First-principles data

formula & symmetry & theory & result \\
\hline
Au$_2$BaGa$_2$Sc & P$\bar{3}$m1 & r2SCAN+SOC & unit-cell volume (Z = 1) 137.8 Å³ \\
SiGe2N4 & P21/m & PET-OMAD-S (machine-learned potential) & unit cell volume 164.0 Å³; number of formula units Z 2 \\
AsI$_6$KLi$_2$ & R$\bar{3}$ & MACE-MPA-0 (machine-learned potential) & unit cell volume (hexagonal axes, Z = 3) 1190 Å³ \\
Ca$_2$O$_4$V & Fd$\bar{3}$m & SOGGA & cell volume V 727.6 Å³; number of atoms in the cell 56 \\
V5Cr4Ga & P4/mmm & r2SCAN & volume of the unit cell (Z = 1) 130.5 Å³ \\
O$_3$ScY & R3c & SOGGA & volume of the conventional unit cell (hexagonal axes, Z = 6) 377.9 Å³ \\
CaIr$_2$Zn$_5$ & Immm & r2SCAN & volume of the unit cell 287.7 Å³; number of formula units Z 2; volume per atom 17.98 Å³ \\
Ba$_2$Pd$_3$Th & Immm & r2SCAN & cell volume 344.2 Å³; number of atoms in the cell 12; volume per atom 28.68 Å³ \\